* NaCaScF6 (P42nm): r2SCAN shifted to the HSE06 gap threshold energy for direct absorption of 1 per micrometer 9.46 eV, theoretical onset–gap separation (E_onset − E_gap) 0.21 eV, threshold energy for direct absorption of 10 per micrometer 9.64 eV, α_direct at λ = 589 nm 0.00 per μm, ideal PCE at 0.5 μm absorber thickness (direct transitions only) 0.0 %
* Eu3Cu2Zn2P4 (P-3m1): r2SCAN size of the Zn NMR quadrupolar coupling CQ 3.56 MHz, highest Zn NQR frequency 1.07 MHz
* Ca2IrBiN (P4/mmm): r2SCAN imaginary part of the interband dielectric function at 0.5 eV 39, imaginary part of the interband dielectric function at 0.75 eV 29, imaginary part of the interband dielectric function at 1 eV 15, imaginary part of the interband dielectric function at 1.25 eV 7.1, imaginary part of the interband dielectric function at 1.5 eV 6.2, imaginary part of the interband dielectric function at 2 eV 6.1
* Ti8Ge2C3N3 (P-3m1): r2SCAN Ge-site Vzz -20.6 ×10²¹ V/m², (Vxx − Vyy)/Vzz at the Ge site 0.00, size of the Ge NMR quadrupolar coupling CQ 97.4 MHz, highest Ge NQR frequency 16.2 MHz
* Au6 Ga3 Sr2 (R-3c): r2SCAN Sr-site Vzz 2.38 ×10²¹ V/m², (Vxx − Vyy)/Vzz at the Sr site 0.00, size of the Sr NMR quadrupolar coupling CQ 17.5 MHz, highest Sr NQR frequency 2.92 MHz, Ga-site Vzz -4.44 ×10²¹ V/m², (Vxx − Vyy)/Vzz at the Ga site 0.64
* HgPSe3 bilayer: r2SCAN+rVV10 (remark: this method failed a lab check: work of separation) reversible work of separation per unit interface area 0.277 J/m²
* α-Bi2O3 (P21/c), Sn on Bi's site: the study of a defect (r2SCAN, against HSE06's band edges) ΔHf of the defect at EF = E_VBM + Eg/2 in its most favorable growth limit 1.14 eV
* LaGeSbO6 (P312): r2SCAN with spin–orbit coupling Eg (r2SCAN+SOC) 4.45 eV
* Bi2 Cl8 Te7 (P-1): HSE06 theoretical smallest direct band-gap energy Eg,dir 1.08 eV, theoretical Eg (with SOC) 0.98 eV, theoretical Eg^dir (with SOC) 0.98 eV
* Pb4Zr3TiO12 (Pm): r2SCAN stiffness coefficient c11 152 GPa, stiffness coefficient c12 98.8 GPa, stiffness coefficient c13 110 GPa, stiffness coefficient c22 243 GPa, stiffness coefficient c23 78.1 GPa, stiffness coefficient c33 187 GPa
* Sr3CaRhO6 (R-3c), (10-11) surface, ending in O over SrCa: r2SCAN WF 2.9 eV
* Hf1 Ta2 (P-6m2): rev-vdW-DF2 cell volume per atom 19 Å^3/atom
* Ag3Hg2In3Te8 (P-4): r2SCAN+rVV10 298 K rms displacement ⟨u_c²⟩^(1/2) of tellurium atoms 0.146 angstrom, square root of the mean-square displacement (MSD) of Te along an axis normal to c at 298 K 0.140 angstrom
* Ag3 Rh1 Zn4 (P4/mmm): r2SCAN first-neighbor distance r(Rh–Zn) 2.57 angstrom, first-neighbor distance r(Ag–Zn) 2.72 angstrom
* Y2MoSiO8 (I-4): r2SCAN cell volume per atom 12 Å^3/atom
* Ca2TiSiSe2O12 (C2): PBEsol formation energy referenced to the P312 phases of CaTiSeO6 and CaSiSeO6 4.420 meV/atom
* ScNiSn3 (Cmmm): r2SCAN ε1 at 633 nm -0.19, imaginary part of the dielectric function at 633 nm 26
* Ba1 K2 O7 P2 (R32): r2SCAN ΔE_hull 71 meV/atom, cohesive energy (E_coh) 5.17 eV per atom, calculated density 3.07 g/cc
* Ba1 F8 O2 V2 (P-1), calculated at 300 K: r2SCAN+rVV10 force from third-order IFCs as % of that from second-order IFCs at classical thermal displacements 16, percentage share of four-phonon interactions in the scattering of heat-conducting phonons 13, tunnelling contribution as a percentage of thermal conductivity 13
* Mg1 Si2 Y1 (Pnma): r2SCAN cell volume per atom 20 Å^3/atom
* B1 Cu1 La2 Pt6 (R-3m): r2SCAN average volume of lanthanum atoms by Bader partitioning 20.0 Å3, average volume of platinum atoms by Bader partitioning 20.8 Å3, average volume of copper atoms by Bader partitioning 12.5 Å3, average volume of boron atoms by Bader partitioning 5.3 Å3
* Li2TlCoO4 (I-42m): r2SCAN+U shifted to the HSE06 gap theoretical onset–gap separation (E_onset − E_gap) 0.57 eV, threshold energy for direct absorption of 10 per micrometer 3.16 eV, α_direct at λ = 589 nm 0.00 per μm, ideal PCE at 0.5 μm absorber thickness (direct transitions only) 9.3 %
* cubic BSb: HSE06+D3 theoretical smallest direct band-gap energy Eg,dir 3.75 eV, theoretical Eg (with SOC) 1.08 eV, calculated density 6.39 g/cc, signed distance to the hull of all other phases (positive above) 282 meV/atom
* Fr2ZnF4 (I4/mmm), S substituting for F (next to 1 Zn), 1 in 20: PBEsol ΔE_sub 5.2 eV